Simulation summary

formula; symmetry; functional; result
tetragonal Ni9CuSb2; P4/mmm, no. 123; r²SCAN; "Ni 3d projected DOS at the Fermi level (states/eV per Ni atom) 0.40; Cu 3d projected DOS at the Fermi level (states/eV per Cu atom) 0.24; Sb 5s projected DOS at the Fermi level (states/eV per Sb atom) 0.040; Sb 5p projected DOS at the Fermi level (states/eV per Sb atom) 0.13"
Hf2N; P42/mnm; r²SCAN; "Hf 5d projected DOS at the Fermi level (states/eV per Hf atom) 0.50; N 2p projected DOS at the Fermi level (states/eV per N atom) 0.10"
SrAu4Sb; F-43m; r²SCAN; "Sr 4d projected DOS at the Fermi level (states/eV per Sr atom) 0.19; Au 5d projected DOS at the Fermi level (states/eV per Au atom) 0.067; Sb 5s projected DOS at the Fermi level (states/eV per Sb atom) 0.087; Sb 5p projected DOS at the Fermi level (states/eV per Sb atom) 0.76"
Pt6Si5; P21/m; r²SCAN; "Pt 5d projected DOS at the Fermi level (states/eV per Pt atom) 0.077; Si 3p projected DOS at the Fermi level (states/eV per Si atom) 0.12"
Ti2WCo; P4/mmm; r²SCAN; "Ti 3d projected DOS at the Fermi level (states/eV per Ti atom) 0.59; W 5d projected DOS at the Fermi level (states/eV per W atom) 0.73; Co 3d projected DOS at the Fermi level (states/eV per Co atom) 0.30"
orthorhombic Ti6Mn5Ga; Immm, no. 71; r²SCAN; "Ti 3d projected DOS at the Fermi level (states/eV per Ti atom) 0.79; Mn 3d projected DOS at the Fermi level (states/eV per Mn atom) 0.86; Ga 4s projected DOS at the Fermi level (states/eV per Ga atom) 0.051; Ga 4p projected DOS at the Fermi level (states/eV per Ga atom) 0.29"
orthorhombic Ca2Pt4Al3; Cmce, no. 64; r²SCAN; "Ca 3d projected DOS at the Fermi level (states/eV per Ca atom) 0.27; Pt 5d projected DOS at the Fermi level (states/eV per Pt atom) 0.17; Al 3p projected DOS at the Fermi level (states/eV per Al atom) 0.35"
tetragonal Ti3Fe4Al; P4/mmm, no. 123; r²SCAN; "Ti 3d projected DOS at the Fermi level (states/eV per Ti atom) 0.15; Fe 3d projected DOS at the Fermi level (states/eV per Fe atom) 0.37; Al 3p projected DOS at the Fermi level (states/eV per Al atom) 0.17"
YCo5P3; Pnma; r²SCAN; "Y 4d projected DOS at the Fermi level (states/eV per Y atom) 0.27; Co 3d projected DOS at the Fermi level (states/eV per Co atom) 0.51; P 3p projected DOS at the Fermi level (states/eV per P atom) 0.13"
tetragonal Pd2PtCu5; I4/mmm, no. 139; r²SCAN; "Pd 4d projected DOS at the Fermi level (states/eV per Pd atom) 0.18; Pt 5d projected DOS at the Fermi level (states/eV per Pt atom) 0.24; Cu 3d projected DOS at the Fermi level (states/eV per Cu atom) 0.12"
cubic MgAuAs; F-43m, no. 216; r²SCAN; "Au 5d projected DOS at the Fermi level (states/eV per Au atom) 0.029; As 4s projected DOS at the Fermi level (states/eV per As atom) 0.024; As 4p projected DOS at the Fermi level (states/eV per As atom) 0.16"
Ti2Ni21B6; Fm-3m; r²SCAN; "Ti 3d projected DOS at the Fermi level (states/eV per Ti atom) 0.67; Ni 3d projected DOS at the Fermi level (states/eV per Ni atom) 0.71; B 2p projected DOS at the Fermi level (states/eV per B atom) 0.25"
Ag4Au4Al; I4/mmm; r²SCAN; "Ag 4d projected DOS at the Fermi level (states/eV per Ag atom) 0.048; Au 5d projected DOS at the Fermi level (states/eV per Au atom) 0.073; Al 3p projected DOS at the Fermi level (states/eV per Al atom) 0.44"
orthorhombic La2RhAgZn4; Amm2, no. 38; r²SCAN; "La 5d projected DOS at the Fermi level (states/eV per La atom) 0.84; La 4f projected DOS at the Fermi level (states/eV per La atom) 0.12; Rh 4d projected DOS at the Fermi level (states/eV per Rh atom) 0.38; Ag 4d projected DOS at the Fermi level (states/eV per Ag atom) 0.041; Zn 3d projected DOS at the Fermi level (states/eV per Zn atom) 0.009"
La2PtIn3; P63/mmc; r²SCAN; "La 5d projected DOS at the Fermi level (states/eV per La atom) 0.77; La 4f projected DOS at the Fermi level (states/eV per La atom) 0.076; Pt 5d projected DOS at the Fermi level (states/eV per Pt atom) 0.27; In 5s projected DOS at the Fermi level (states/eV per In atom) 0.038; In 5p projected DOS at the Fermi level (states/eV per In atom) 0.21"
hexagonal HfRu6P4; P-6m2, no. 187; r²SCAN; "Hf 5d projected DOS at the Fermi level (states/eV per Hf atom) 0.16; Ru 4d projected DOS at the Fermi level (states/eV per Ru atom) 0.52; P 3p projected DOS at the Fermi level (states/eV per P atom) 0.11"
hexagonal Y3AuC2; P63/mmc, no. 194; r²SCAN; "Y 4d projected DOS at the Fermi level (states/eV per Y atom) 0.048; Au 5d projected DOS at the Fermi level (states/eV per Au atom) 0.004; C 2p projected DOS at the Fermi level (states/eV per C atom) 0.12"
tetragonal Ti2NbTe; P4/mmm, no. 123; r²SCAN; "Ti 3d projected DOS at the Fermi level (states/eV per Ti atom) 0.82; Nb 4d projected DOS at the Fermi level (states/eV per Nb atom) 0.57; Te 5s projected DOS at the Fermi level (states/eV per Te atom) 0.020; Te 5p projected DOS at the Fermi level (states/eV per Te atom) 0.085"
orthorhombic Mn2FeB2; Cmmm, no. 65; r²SCAN; "Mn 3d projected DOS at the Fermi level (states/eV per Mn atom) 0.57; Fe 3d projected DOS at the Fermi level (states/eV per Fe atom) 0.61; B 2p projected DOS at the Fermi level (states/eV per B atom) 0.11"
tetragonal Yb7Co4InGe12; P4/m, no. 83; r²SCAN; "Yb 5d projected DOS at the Fermi level (states/eV per Yb atom) 0.38; Yb 4f projected DOS at the Fermi level (states/eV per Yb atom) 1.11; Co 3d projected DOS at the Fermi level (states/eV per Co atom) 0.99; In 5s projected DOS at the Fermi level (states/eV per In atom) 0.022; In 5p projected DOS at the Fermi level (states/eV per In atom) 0.22; Ge 4s projected DOS at the Fermi level (states/eV per Ge atom) 0.032"
orthorhombic Yb3Ir3Ga8; Immm, no. 71; r²SCAN; "Yb 5d projected DOS at the Fermi level (states/eV per Yb atom) 0.34; Yb 4f projected DOS at the Fermi level (states/eV per Yb atom) 2.45; Ir 5d projected DOS at the Fermi level (states/eV per Ir atom) 0.51; Ga 4s projected DOS at the Fermi level (states/eV per Ga atom) 0.038; Ga 4p projected DOS at the Fermi level (states/eV per Ga atom) 0.25"
Ca2Ir2P; C2/c; r²SCAN; "Ca 3d projected DOS at the Fermi level (states/eV per Ca atom) 0.12; Ir 5d projected DOS at the Fermi level (states/eV per Ir atom) 0.36; P 3p projected DOS at the Fermi level (states/eV per P atom) 0.23"
tetragonal La4In2O; I4/mmm, no. 139; r²SCAN; "La 5d projected DOS at the Fermi level (states/eV per La atom) 0.45; La 4f projected DOS at the Fermi level (states/eV per La atom) 0.062; In 5s projected DOS at the Fermi level (states/eV per In atom) 0.012; In 5p projected DOS at the Fermi level (states/eV per In atom) 0.26; O 2p projected DOS at the Fermi level (states/eV per O atom) 0.012"
cubic ScNiRhGa; F-43m, no. 216; r²SCAN; "Sc 3d projected DOS at the Fermi level (states/eV per Sc atom) 0.43; Ni 3d projected DOS at the Fermi level (states/eV per Ni atom) 0.81; Rh 4d projected DOS at the Fermi level (states/eV per Rh atom) 0.59; Ga 4s projected DOS at the Fermi level (states/eV per Ga atom) 0.031; Ga 4p projected DOS at the Fermi level (states/eV per Ga atom) 0.45"
monoclinic SrAg3Ga9; C2/m, no. 12; r²SCAN; "Sr 4d projected DOS at the Fermi level (states/eV per Sr atom) 0.29; Ag 4d projected DOS at the Fermi level (states/eV per Ag atom) 0.065; Ga 4s projected DOS at the Fermi level (states/eV per Ga atom) 0.12; Ga 4p projected DOS at the Fermi level (states/eV per Ga atom) 0.24"
tetragonal TaNb2Fe; I4/mmm, no. 139; r²SCAN; "Ta 5d projected DOS at the Fermi level (states/eV per Ta atom) 0.58; Nb 4d projected DOS at the Fermi level (states/eV per Nb atom) 0.66; Fe 3d projected DOS at the Fermi level (states/eV per Fe atom) 0.53"
monoclinic Sr2Pd3Bi2; C2/m, no. 12; r2SCAN+rVV10; "Sr 4d projected DOS at the Fermi level (states/eV per Sr atom) 0.41; Pd 4d projected DOS at the Fermi level (states/eV per Pd atom) 0.25; Bi 6s projected DOS at the Fermi level (states/eV per Bi atom) 0.027; Bi 6p projected DOS at the Fermi level (states/eV per Bi atom) 0.49"
tetragonal LaYSi; P4/nmm, no. 129; r²SCAN; "La 5d projected DOS at the Fermi level (states/eV per La atom) 0.54; La 4f projected DOS at the Fermi level (states/eV per La atom) 0.076; Y 4d projected DOS at the Fermi level (states/eV per Y atom) 0.70; Si 3p projected DOS at the Fermi level (states/eV per Si atom) 0.14"
Mg4AgIn5; P4/mmm; r²SCAN; "Ag 4d projected DOS at the Fermi level (states/eV per Ag atom) 0.049; In 5s projected DOS at the Fermi level (states/eV per In atom) 0.096; In 5p projected DOS at the Fermi level (states/eV per In atom) 0.38"
cubic Y12Pd6Al; Im-3, no. 204; r²SCAN; "Y 4d projected DOS at the Fermi level (states/eV per Y atom) 0.94; Pd 4d projected DOS at the Fermi level (states/eV per Pd atom) 0.066; Al 3p projected DOS at the Fermi level (states/eV per Al atom) 0.22"
cubic CaMgAg4; F-43m, no. 216; r²SCAN; "Ca 3d projected DOS at the Fermi level (states/eV per Ca atom) 0.79; Ag 4d projected DOS at the Fermi level (states/eV per Ag atom) 0.053"
orthorhombic BaGa2Si2; Pnma, no. 62; r²SCAN; "Ba 5d projected DOS at the Fermi level (states/eV per Ba atom) 0.080; Ga 4s projected DOS at the Fermi level (states/eV per Ga atom) 0.025; Ga 4p projected DOS at the Fermi level (states/eV per Ga atom) 0.061; Si 3p projected DOS at the Fermi level (states/eV per Si atom) 0.13"